Calculated properties

We ran r2SCAN+rVV10 on the Ti(0001) [P63/mmc]/BaMg2P2(10-11) [P-3m1] interface, lattice match 3 and found that its shortest nearest-neighbour distance across the interface is 2.54 Å and its interface dipole barrier is 2.38 eV. When the TiW(100) [Fd-3m] [bcc (100)]/CaS(100) [Fm-3m] interface is calculated with r2SCAN+rVV10, the shortest nearest-neighbour distance across the interface is 2.57 Å and the interface dipole barrier is 1.48 eV. We ran r2SCAN+rVV10 on the Al(110) [Fm-3m]/ZnSiAs2(110) [I-42d] interface and found that its shortest nearest-neighbour distance across the interface is 2.49 Å and its interface dipole barrier is -0.698 eV. We ran r2SCAN+rVV10 on P4/mmm MnPt(001) on F-43m InP(110) and found that its shortest nearest-neighbour distance across the interface is 2.37 Å and its interface dipole barrier is 0.689 eV. We ran r2SCAN+rVV10 on the NaCl(110) [Fm-3m]/SiO2(100) [P41212] interface, lattice match 2 and found that its shortest nearest-neighbour distance across the interface is 2.04 Å. We ran r2SCAN+rVV10 on P63/mcm Sc5Si3(10-10) on Imma NiFe2O4(100) [spinel (110)] and found that its shortest nearest-neighbour distance across the interface is 1.97 Å and its interface dipole barrier is -1.99 eV. We ran r2SCAN+rVV10 on the Pt2Si(100) [I4/mmm]/InGaAs2(100) [P-4m2] [zincblende (110)] interface and found that its shortest nearest-neighbour distance across the interface is 2.44 Å and its interface dipole barrier is 1.00 eV. We ran r2SCAN+rVV10 on the Ti2O(0001) [P-3m1]/CdSe(111)A [F-43m] interface and found that its shortest nearest-neighbour distance across the interface is 2.41 Å and its interface dipole barrier is 1.14 eV. When the Cu3VS4(100) [P-43m]/Si(100) [Fd-3m] interface is calculated with r2SCAN+rVV10, the shortest nearest-neighbour distance across the interface is 2.24 Å. We ran r2SCAN+rVV10 on the Ba3P4(100) [Fdd2]/Te(10-10) [P3121] interface and found that its shortest nearest-neighbour distance across the interface is 2.47 Å. We ran r2SCAN+rVV10 on the TiSe2(0001) [P-3m1]/PbSb2O6(11-20) [P-31m] interface and found that its shortest nearest-neighbour distance across the interface is 2.97 Å and its interface dipole barrier is -0.17 eV. When the Si3Ge(112) [P-4m2] [diamond structure (110)]/GeO2(10-10) [P3121] interface is calculated with r2SCAN+rVV10, the shortest nearest-neighbour distance across the interface is 1.62 Å. When the SiO2(100) [P41212]/RbSmO2(10-14) [R-3m] interface is calculated with r2SCAN+rVV10, the shortest nearest-neighbour distance across the interface is 1.58 Å and the interface dipole barrier is 3.54 eV. When the SmRh(110) [Pm-3m]/SrO(100) [Fm-3m] interface is calculated with r2SCAN+rVV10, the shortest nearest-neighbour distance across the interface is 2.39 Å. When the Ti2AlN(0001) [P63/mmc]/HfO2(100) [P42/nmc] interface, lattice match 3 is calculated with r2SCAN+rVV10, the shortest nearest-neighbour distance across the interface is 1.98 Å and the interface dipole barrier is 2.83 eV. We ran r2SCAN+rVV10 on the PdCoO2(0001) [R-3m]/Cr2O3(0001) [R-3c] interface and found that its shortest nearest-neighbour distance across the interface is 2.21 Å and its interface dipole barrier is 0.976 eV. When P21/c MoO2(10-1) on I-42d AgAlTe2(101) is calculated with r2SCAN+rVV10, the shortest nearest-neighbour distance across the interface is 1.78 Å and the interface dipole barrier is -0.45 eV. We ran r2SCAN+rVV10 on the NiSb(0001) [P63/mmc]/CaH2(001) [Pnma] interface and found that its shortest nearest-neighbour distance across the interface is 1.52 Å and its interface dipole barrier is 2.03 eV. We ran r2SCAN+rVV10 on the HoHg(110) [Pm-3m]/RbAlF4(100) [P4/mbm] interface, lattice match 4 and found that its shortest nearest-neighbour distance across the interface is 2.22 Å and its interface dipole barrier is 2.02 eV. When the TiSi2(010) [Cmcm]/HfGe2(010) [Cmcm] interface is calculated with r2SCAN+rVV10, the shortest nearest-neighbour distance across the interface is 2.44 Å. When R-3m Bi4Se3(0001) on P63mc BeO(10-10) is calculated with r2SCAN+rVV10, the shortest nearest-neighbour distance across the interface is 3.13 Å and the interface dipole barrier is 0.135 eV. We ran r2SCAN+rVV10 on the SrGa4(112) [I4/mmm]/RbIO3(11-20) [R3m] interface and found that its shortest nearest-neighbour distance across the interface is 1.99 Å and its interface dipole barrier is 0.17 eV. When I41/amd Mo2N(100) on Pm-3m TlCl(110) is calculated with r2SCAN+rVV10, the shortest nearest-neighbour distance across the interface is 2.53 Å. When the InTe(100) [Fm-3m]/AlN(10-10) [P63mc] interface is calculated with r2SCAN+rVV10, the shortest nearest-neighbour distance across the interface is 2.22 Å and the interface dipole barrier is 0.229 eV.